1. tetragonal lead titanium oxide Pb9TiO11 [P4], hole carriers: r2SCAN + spin-orbit coupling thermoelectric power at 300 K and a carrier density of 1e+18 cm⁻³ 623 μV K⁻¹, thermoelectric power at 300 K and a carrier density of 1e+19 cm⁻³ 425 μV K⁻¹, thermoelectric power at 300 K and a carrier density of 1e+20 cm⁻³ 232 μV K⁻¹, thermoelectric power at 300 K and a carrier density of 1e+21 cm⁻³ 63 μV K⁻¹
2. orthorhombic titanium platinum silicide TiPtSi [Pnma], hole carriers: r2SCAN + spin-orbit coupling (remark: The undoped crystal's own electrons and holes change the coefficient by 10 μV/K or more up to 10²¹ per cm³ at 300 K, up to 10²¹ at 600 K and up to 10²¹ at 900 K, and the second set's often at heavier doping and lower temperature too. Those values hang on the overlap, and on giving electrons and holes the same relaxation time. HSE06 gives these bands no gap) thermoelectric power at 300 K and a carrier density of 1e+18 cm⁻³ 32 μV K⁻¹, thermoelectric power at 300 K and a carrier density of 1e+19 cm⁻³ 33 μV K⁻¹, thermoelectric power at 300 K and a carrier density of 1e+20 cm⁻³ 43 μV K⁻¹, thermoelectric power at 300 K and a carrier density of 1e+21 cm⁻³ 51 μV K⁻¹
3. orthorhombic strontium niobium oxide SrNb2O4 [Pbcm], free carriers (electrons): HSE06 + spin-orbit coupling thermoelectric power at 300 K and a carrier density of 1e+18 cm⁻³ -625 μV K⁻¹, thermoelectric power at 300 K and a carrier density of 1e+19 cm⁻³ -427 μV K⁻¹, thermoelectric power at 300 K and a carrier density of 1e+20 cm⁻³ -234 μV K⁻¹, thermoelectric power at 300 K and a carrier density of 1e+21 cm⁻³ -62 μV K⁻¹
4. tetragonal CuInSiTe4 [I-4], hole carriers: r2SCAN + spin-orbit coupling (remark: The undoped crystal's own electrons and holes change the coefficient by 10 μV/K or more up to 10¹⁸ per cm³ at 900 K, and the second set's often at heavier doping and lower temperature too. Those values hang on the gap, and on giving electrons and holes the same relaxation time. r2SCAN usually makes a gap too narrow. HSE06 gives these bands a gap of 1.51 eV) thermoelectric power at 300 K and a carrier density of 1e+18 cm⁻³ 360 μV K⁻¹, thermoelectric power at 300 K and a carrier density of 1e+19 cm⁻³ 190 μV K⁻¹, thermoelectric power at 300 K and a carrier density of 1e+20 cm⁻³ 111 μV K⁻¹, thermoelectric power at 300 K and a carrier density of 1e+21 cm⁻³ 60 μV K⁻¹
5. orthorhombic CaB5O7F3 [Cmc21], free carriers (electrons): r2SCAN + spin-orbit coupling thermoelectric power at 300 K and a carrier density of 1e+18 cm⁻³ -434 μV K⁻¹, thermoelectric power at 300 K and a carrier density of 1e+19 cm⁻³ -241 μV K⁻¹, thermoelectric power at 300 K and a carrier density of 1e+20 cm⁻³ -84 μV K⁻¹
6. orthorhombic indium rhodium oxide InRhO3 [Pnma], free carriers (electrons): HSE06 + spin-orbit coupling thermoelectric power at 300 K and a carrier density of 1e+18 cm⁻³ -366 μV K⁻¹, thermoelectric power at 300 K and a carrier density of 1e+19 cm⁻³ -183 μV K⁻¹, thermoelectric power at 300 K and a carrier density of 1e+20 cm⁻³ -62 μV K⁻¹, thermoelectric power at 300 K and a carrier density of 1e+21 cm⁻³ -65 μV K⁻¹
7. tetragonal Y4Si2O7S3 [I41/amd], free carriers (electrons): r2SCAN + spin-orbit coupling thermoelectric power at 300 K and a carrier density of 1e+18 cm⁻³ -556 μV K⁻¹, thermoelectric power at 300 K and a carrier density of 1e+19 cm⁻³ -359 μV K⁻¹, thermoelectric power at 300 K and a carrier density of 1e+20 cm⁻³ -172 μV K⁻¹
8. trigonal strontium magnesium antimonide SrMg2Sb2 [P-3m1], hole carriers: r2SCAN + spin-orbit coupling (remark: The undoped crystal's own electrons and holes change the coefficient by 10 μV/K or more up to 10¹⁸ per cm³ at 900 K, and the second set's often at heavier doping and lower temperature too. Those values hang on the gap, and on giving electrons and holes the same relaxation time. r2SCAN usually makes a gap too narrow. HSE06 gives these bands a gap of 1.27 eV) thermoelectric power at 300 K and a carrier density of 1e+18 cm⁻³ 440 μV K⁻¹, thermoelectric power at 300 K and a carrier density of 1e+19 cm⁻³ 246 μV K⁻¹, thermoelectric power at 300 K and a carrier density of 1e+20 cm⁻³ 90 μV K⁻¹, thermoelectric power at 300 K and a carrier density of 1e+21 cm⁻³ 26 μV K⁻¹